[r²SCAN+U] Bi2MnScO6 (space group #15) (remark: the magnetic order is undecided): net moment = 0.00 μB per formula unit
[r²SCAN+SOC] MoMn2Ga (space group #225) (remark: doubtful): magnetic moment per formula unit = 5.49 μB
[GGA-PBEsol] ZrRhAs (space group F-43m): net moment = 0.00 μB/formula unit
[r²SCAN] Ba6Si (space group #11) (remark: the magnetic order is undecided): magnetic moment = 0.45 μB/formula unit
[r²SCAN+rVV10] FeHfTe (space group #164) (remark: the magnetic order is undecided): total spin moment = 0.00 μB per formula unit
[r²SCAN+rVV10] AgTi4Te8 (space group #216): magnetic moment = 0.00 μB/formula unit
[r²SCAN+U+rVV10] ZnMn2WO6 (space group #146): total magnetic moment = 0.00 μB/formula unit
[r²SCAN+rVV10] Ba2PrInTe5 (space group Cmc21) (remark: 4f moments left out): total spin moment per formula unit = 0.00 μB
[r²SCAN] gadolinium ditelluride (space group #129) (remark: other calculations of this phase find no net moment): net magnetic moment = 6.99 μB per formula unit
[r²SCAN+rVV10] Cu2ReCl6 (space group P21/c): total spin moment = 0.00 μB per formula unit
[r²SCAN] TiFe4Si3 (space group #123): magnetic moment = 0.00 μB per formula unit
[GGA-PBEsol] Co2Ag3 (space group #166) (remark: another spin order may be lower): net magnetic moment = 3.46 μB/formula unit